Calculated properties

compound  symmetry  case  experiment  functional  remark  result
YCrGeO5  Pbam  at 600 K  -  r2SCAN+U  -  cubic-to-harmonic force ratio in percent at classical thermal displacements 19; percentage of the inverse lifetime of heat-carrying phonons due to four-phonon collisions 9; wave-like tunneling share of κL in percent 21
Mn-Zn-In compound Mn2ZnIn  #123  -  -  r²SCAN  -  modulus of elasticity in shear 45.8 GPa; Young's modulus 115 GPa; Poisson's ratio (μ) 0.26; mass density 7.34 g/cm3; bulk modulus under hydrostatic loading 79.4 GPa; universal elastic anisotropy (AU) 1.2
Cu-Au-Zn compound Cu3AuZn3  #2  -  -  r²SCAN  -  density of states at the Fermi energy including spin-orbit interaction 0.28 per eV per atom
ordered MgHf0.5Ti0.5O3  #146  [0001] axis strained uniaxially by +0.75%  -  r²SCAN  -  lowest zone-centre optic mode frequency (negative when imaginary) 191.2 1/cm; average high-frequency dielectric constant 4.327; mean long-wavelength refractive index 2.080; birefringence Δn (ne − no) -0.045
Ba-Sr-Au compound Ba2SrAu  #52  -  -  r²SCAN  -  calculated E_gap with SO coupling 0.00 eV
barium iridium phosphide BaIr2P2  #154  -  -  HSE  -  calculated Eg (direct) 0.50 eV; calculated E_gap with SO coupling 0.34 eV; calculated smallest direct gap including spin–orbit coupling (SOC) 0.44 eV
Hf-Cu-Al compound HfCu7Al5  #44  -  -  r²SCAN  -  absorption cross section per unit volume of a small sphere in water from 400 to 700 nm 15 μm²/μm³; absorption cross section per unit volume of a small sphere in water from 700 to 1350 nm 4.5 μm²/μm³
Tl3MnV2F9  P-3m1  -  -  r2SCAN+U  -  μ_0M_s 0.26 T
Ba2PuSbO6  #87  -  -  r²SCAN  -  electron band mass 2.30 mₑ
GeS2  P21/c  -  GeS2 (phase not stated): formation enthalpy -0.4332 eV/atom (298 K)  vdW-DF-cx  doubtful: it includes the strain energy of another functional's geometry  ΔHf -0.4 eV per atom
V3Si5C8  #156  using the Ta3Si5C8 cell parameters  -  PBEsol+DMFT  -  largest paramagnetic-state d-shell local moment at long times 0.455 Bohr magnetons; maximum short-time (τ = 0) d-shell moment 1.755 Bohr magnetons; effective mass enhancement 1.311
Rb2CaSe2O8  #166  -  -  r²SCAN  doubtful  hole conductivity effective mass (directional harmonic mean) 4.918 mₑ